- Rh2(SeO3)3 [P63/m]: r²SCAN mean Bader charge (Rh) 1.47 e, mean Bader charge (Se) 2.07 e, mean Bader charge (O) -1.02 e
- TaFeRu2 [No. 225]: r²SCAN mean Bader charge (Ta) 1.35 e, mean Bader charge (Fe) 0.53 e, mean Bader charge (Ru) -0.94 e
- Ba5SnGe2 [No. 140]: r²SCAN mean Bader charge (Ba) 1.11 e, mean Bader charge (Sn) -2.26 e, mean Bader charge (Ge) -1.65 e
- C6H3ClN2O4 [No. 14]: r2SCAN+rVV10 mean Bader charge (C) 0.14 e, mean Bader charge (H) 0.15 e, mean Bader charge (O) -0.47 e, mean Bader charge (N) 0.39 e, mean Bader charge (Cl) -0.18 e
- Ag2BiSbSe4 [Imma]: r²SCAN mean Bader charge (Ag) 0.41 e, mean Bader charge (Bi) 1.11 e, mean Bader charge (Sb) 0.98 e, mean Bader charge (Se) -0.73 e
- CaInBi4 [No. 63]: r2SCAN+rVV10 mean Bader charge (Ca) 1.36 e, mean Bader charge (In) -0.04 e, mean Bader charge (Bi) -0.33 e
- Pd6Ag5Au [No. 12]: r²SCAN mean Bader charge (Pd) -0.09 e, mean Bader charge (Ag) 0.15 e, mean Bader charge (Au) -0.20 e
- Ca2MgAg [No. 38]: r²SCAN mean Bader charge (Ca) 1.27 e, mean Bader charge (Mg) -0.32 e, mean Bader charge (Ag) -2.23 e
- HgSe2·2NH3 [P-1]: r2SCAN+rVV10 mean Bader charge (Hg) 0.50 e, mean Bader charge (N) -1.13 e, mean Bader charge (H) 0.38 e, mean Bader charge (Se) -0.27 e
- monoclinic La2ZnMnO6: r2SCAN+U mean Bader charge (La) 2.16 e, mean Bader charge (Zn) 1.39 e, mean Bader charge (Mn) 1.98 e, mean Bader charge (O) -1.28 e
- Sr3Au2Zn [Pnma]: r²SCAN mean Bader charge (Sr) 1.29 e, mean Bader charge (Au) -1.73 e, mean Bader charge (Zn) -0.42 e
- Yb2PI [No. 166]: r2SCAN+rVV10 mean Bader charge (Yb) 1.43 e, mean Bader charge (P) -1.98 e, mean Bader charge (I) -0.87 e